Computed values

With r2SCAN shifted to the HSE06 gap + SOC, we obtain for Rb2Pb2Se2S (space group C2/m) a refractive index at 589 nm (at 22° from c) of 2.57, a refractive index at 589 nm (along b) of 2.67 and a refractive index at 589 nm (at 49° from a) of 3.73.

Calculations on Sr₂PdAl₆ intermetallic (space group #164) with r²SCAN yield a resistivity times mean free path along worst axis of 18.4 ×10⁻¹⁶ Ω m².

Calculations on a (010)-oriented surface of magnesium mercury sulfide (MgHg₂S₃) (space group #36) (S-terminated, with MgHg₂S₂ beneath) with r2SCAN+rVV10 yield a filled surface states above valence top of 0.12 eV and a tensile surface stress averaged over directions of 0.0 N/m.

Calculations on Cs₂GeI₂Br₂ (space group #139) with r2SCAN+rVV10 yield an electron mass (in the ab plane) of 0.12 m_e and an electron mass (along c) of 50 m_e.

With r2SCAN+U+rVV10, we obtain for Ni(CH₃O₂N₂)₂·2H₂O (space group #15) an electrons per atom (filled shells, Ni 3d) of 8.2, a band centre from the valence band top (filled shells, Ni 3d) of -2.23 eV, an electrons per atom (filled shells, C 2p) of 1.5, a band centre from the valence band top (filled shells, C 2p) of -6.10 eV, an electrons per atom (filled shells, O 2p) of 4.9 and a band centre from the valence band top (filled shells, O 2p) of -3.78 eV.

With r2SCAN+rVV10 with HSE06 band edges, we obtain for a vertical SnS/BiI₃ heterostructure of monolayers (remark: this method failed a lab check: barrier for holes) a hole barrier from the lower sheet into the upper of -1.67 eV.

Calculations on Sc₂Fe₂In intermetallic (space group #12) with r²SCAN yield a resistivity times mean free path along worst axis of 33.0 ×10⁻¹⁶ Ω m².

With PET-OMat-S (machine-learned potential), we obtain for Rb2FeIr3As4 (space group C222) a volume of 22.9 Å³/atom.

Calculations on AcOH (space group #166) with r2SCAN+D3(BJ) yield a lowest optical phonon at the zone centre (negative if imaginary) of 76.89 cm⁻¹, a mean electronic relative permittivity of 4.087, a long-wavelength refractive index (mean over directions) of 2.022 and a birefringence (extraordinary less ordinary index) of -0.004.

Calculations on perovskite samarium chromite with PBE0 yield a Debye temperature of 558 K.

With r²SCAN, we obtain for MnRh5Pd2 (space group I4/mmm) a magnetic moment of 0.00 μB/atom.

With HSE06+D3, we obtain for lanthanum gold antimonide (LaAuSb₂) (space group #129) a formation energy of -0.95 eV/atom.